First-principles data

## K7Ti4ON7 [Pmc2_1]
r2SCANh results
total spin moment: 0.00 μB/formula unit

## NaLaTi2O6 (sodium lanthanum titanate) [Cmcm]
r2SCAN meta-GGA results
net moment: 0.00 μB/formula unit

## intermetallic SrAuIn2 [Cmcm]
r2SCAN meta-GGA results
net moment: 0.00 μB/formula unit

## RhBO3 [R-3c]
r2SCAN+rVV10 results
total magnetic moment: 0.00 μB per formula unit

## FeGaB [Cmcm]
r2SCAN meta-GGA results
remark: the magnetic order is undecided
total spin moment per formula unit: 1.9 μB

## NiO (nickel oxide) [R3m]
MVS results
remark: other calculations of this phase find no net moment
net magnetic moment: 2.0 μB/formula unit

## C11b niobium disilicide [I4/mmm]
r2SCAN meta-GGA results
magnetic moment: 0.00 μB/formula unit

## ScZr4Co5 [P4/mmm]
r2SCAN meta-GGA results
total magnetic moment: 4.15 μB/formula unit

## SrLa4NiS4 [Cmcm]
r2SCAN meta-GGA results
total spin moment per formula unit: 0.00 μB

## ZrSeF2 [Pnma]
r2SCAN+rVV10 results
net moment per formula unit: 0.00 μB

## intermetallic Co3Cu3Sn2 [R-3m]
DFT-LDA results
remark: another spin order may be lower
magnetic moment per formula unit: 2.74 μB

## zinc nickel aluminum fluoride Zn2NiAl2F14 [P-3]
r2SCAN+rVV10 results
net magnetic moment: 0.00 μB per formula unit

## C5H4MnN2O5 [P2_1]
r2SCAN+rVV10 results
total spin moment per formula unit: 0.00 μB

## intermetallic LaPdPb [P-62m]
r2SCAN meta-GGA results
total spin moment per formula unit: 0.00 μB

## CsAgCl2 [Cmce]
r2SCAN meta-GGA results
magnetic moment per formula unit: 0.00 μB

## intermetallic Na3Al2Bi3 [Cmcm]
r2SCAN+rVV10 results
net magnetic moment: 0.00 μB per formula unit

## intermetallic KAu4 [Cmcm]
r2SCAN meta-GGA results
net moment per formula unit: 0.00 μB

## CsMn(SCN)3 [P2_1/c]
r2SCAN+rVV10 results
total spin moment: 0.00 μB/formula unit

## intermetallic Fe17Pt2 [I4/mmm]
r2SCAN meta-GGA results
remark: the magnetic order is undecided
total magnetic moment per formula unit: 0.00 μB

## intermetallic CrFe3 [P4/mmm]
LAK results
remark: doubtful; another spin order may be lower
magnetic moment: 5.69 μB/formula unit

## TiTe3 (titanium tritelluride) [P2_1/m]
rev-vdW-DF2 results
magnetic moment per formula unit: 0.00 μB

## Li4Bi3 [I4/mmm]
vdW-DF3-opt2 results
magnetic moment: 0.00 μB/formula unit

## copper vanadium oxide CuVO3 [C2/m]
HSE06 hybrid DFT results
total magnetic moment: 0.00 μB per formula unit

## intermetallic Zr2AgIn [P4/mmm]
r2SCAN meta-GGA results
total magnetic moment: 0.00 μB per formula unit